Simulation summary

With hybrid DFT (HSE06), we obtain for a (100) slab of cesium lanthanum bromide Cs3LaBr6 (space group No. 15) (terminated by 0.5 Cs (out of 2 Cs), with 3 Br, Cs, La, Cs, 3 Br, 2 Cs and 2 Br beneath, from the bulk band edges) a surface ionization energy of 5.7 eV.
Calculations on a (010) slab of lanthanum magnesium zinc selenide La2MgZnSe5 (space group No. 36) (Se-terminated, with Mg beneath, from the bulk band edges) with DFT (r2SCAN) yield a surface ionization energy of 5.6 eV.
Calculations on a (01-12) slab of potassium strontium niobium chloride K2SrNb6Cl18 (space group No. 148) (Cl-terminated, with K, 2 Cl and Nb beneath, from the bulk band edges) with hybrid DFT (HSE06) yield a surface ionization energy of 5.1 eV.
With DFT (r2SCAN), we obtain for a (110) slab of Tl2GeO3 (space group No. 15) a surface ionization energy of 5.2 eV.
Calculations on a (01-15) slab of lutetium copper oxide LuCuO2 (space group No. 166) (terminated by half a layer of Cu, with LuO2 beneath, from the bulk band edges) with hybrid DFT (HSE06) yield a surface ionization energy of 5.2 eV.
Calculations on the (010) surface of AgNi(SO4)2 (space group P-1) (ending in O (out of SO) over S (out of SO) and O, from the bulk band edges) with hybrid DFT (HSE06) yield a surface ionization energy of 10.2 eV.
Experimentally, CuSbSe2 (Pnma) has a surface ionisation energy of 4.88 eV (hydrazine solution-processed film). Calculations on a (001) slab of příbramite (CuSbSe2) (Sb-terminated, with Se beneath, from the bulk band edges) with r2SCAN+rVV10 yield a surface ionization energy of 4.6 eV.
Calculations on a (310) slab of columbite-type V2ZnO6 (terminated by 3 O, with ZnV2 beneath, from the bulk band edges) with hybrid DFT (HSE06) yield a surface ionization energy of 9.3 eV.
Calculations on a (010) slab of ordered In0.8Ga0.2P0.2As0.8 (space group No. 8) (t_film = 8.4 Å) with HLE16 yield a surface ionization energy of 6.3 eV.
Calculations on the (102) surface of Ba2YFe3O8 (space group P4/mmm) (ending in half a plane of FeO over Ba, from the bulk band edges) with r2SCAN+U yield a surface ionization energy of 4.6 eV.
With DFT (r2SCAN), we obtain for a (100) slab of LiNaSeO4 (space group No. 82) (t_film = 10.5 Å) a surface ionization energy of 7.8 eV.
With hybrid DFT (HSE06), we obtain for a (010) slab of strontium indium aluminum sulfide Sr2InAlS5 (space group No. 36) (terminated by half a layer of S, with S beneath, from the bulk band edges) a surface ionization energy of 7.2 eV.
Calculations on a (001) slab of tin selenide SnSe5 (space group No. 12) (Se-terminated, with Sn beneath, from the bulk band edges) with hybrid DFT (HSE06) yield a surface ionization energy of 6.4 eV.
With DFT (r2SCAN), we obtain for a (100) slab of ordered Hg0.25Zn0.75S (space group No. 31) (S-terminated, with 2 Zn beneath, from the bulk band edges) a surface ionization energy of 6.2 eV.
Calculations on a (210) slab of magnesium copper phosphide MgCuP (space group No. 62) (P-terminated, with Mg beneath, from the bulk band edges) with hybrid DFT (HSE06) yield a surface ionization energy of 4.3 eV.
Calculations on a (110) slab of Ga2SrB2O7 (space group No. 63) (O-terminated, with GaO2 beneath, from the bulk band edges) with hybrid DFT (HSE06) yield a surface ionization energy of 7.9 eV.
Calculations on the (110) surface of antifluorite Mg2Ge (space group Fm-3m) (ending in Mg2Ge over Mg2Ge, from the bulk band edges) with hybrid DFT (HSE06) yield a surface ionization energy of 4.1 eV.
Calculations on a (001) slab of HgAg2GeTe2Se2 (space group No. 5) (terminated by half a layer of Hg, with Te beneath, from the bulk band edges) with r2SCAN+rVV10 yield a surface ionization energy of 5.0 eV.
Calculations on a (001) slab of MoLaO4F (space group No. 12) (O-terminated, with Mo beneath, from the bulk band edges) with DFT (r2SCAN) yield a surface ionization energy of 8.9 eV.
Calculations on a (110) slab of yttrium carbide Y4C3 (space group No. 220) (terminated by half a layer of C, with C and Y beneath, from the bulk band edges) with DFT (r2SCAN) yield a surface ionization energy of 3.4 eV.
Calculations on the (110) surface of LaHS2 (space group P21/m) (10.1 Å film) with BLYP yield a surface ionization energy of 4.0 eV.
Calculations on the (011) surface of SbAsO4 (space group P21/m) (ending in half a plane of O over AsO, half a plane of O and Sb, from the bulk band edges) with hybrid DFT (HSE06) yield a surface ionization energy of 9.3 eV.
With hybrid DFT (HSE06), we obtain for a (110) slab of lanthanum bismuth aluminum oxide LaBiAl2O6 (space group No. 44) (terminated by Bi0.5O1.5 (out of BiO2), with Al beneath, from the bulk band edges) a surface ionization energy of 7.4 eV.
With DFT (r2SCAN), we obtain for a (01-12) slab of gadolinium oxide Gd2O3 (space group No. 167) a surface ionization energy of 4.4 eV.
With DFT (r2SCAN), we obtain for a (010) slab of SrB4S7 (space group No. 31) (terminated by 2 S, with SrB2S beneath, from the bulk band edges) a surface ionization energy of 5.8 eV.
With hybrid DFT (HSE06), we obtain for a (001) slab of CsSO3F (space group No. 14) (OF-terminated, with 2 O beneath, from the bulk band edges) a surface ionization energy of 8.1 eV.
Calculations on a (110) slab of ordered PbZr0.25Ti0.75O3 (space group No. 107) (terminated by half a layer of O, with Pb beneath, from the bulk band edges) with hybrid DFT (HSE06) yield a surface ionization energy of 5.8 eV.
Calculations on a (110) slab of barium telluride BaTe2 (space group No. 140) (terminated by half a layer of Te, with Te beneath, from the bulk band edges) with r2SCAN+rVV10 yield a surface ionization energy of 4.6 eV.
Calculations on a (110) slab of chalcopyrite SnBeAs2 (As-terminated, with BeSn beneath, from the bulk band edges) with DFT (r2SCAN) yield a surface ionization energy of 5.1 eV.
Calculations on a (210) slab of inverse spinel In2MgO4 (space group No. 91) (terminated by half a layer of Mg2O4, with MgIn3O4 beneath, from the bulk band edges) with DFT (r2SCAN) yield a surface ionization energy of 6.8 eV.
Calculations on a (20-1) slab of gallium titanium oxide Ga4TiO8 (space group No. 12) (O-terminated, with Ga beneath, from the bulk band edges) with DFT (r2SCAN) yield a surface ionization energy of 9.0 eV.
With DFT (r2SCAN), we obtain for a (010) slab of HBO2 (space group No. 9) a surface ionization energy of 7.8 eV.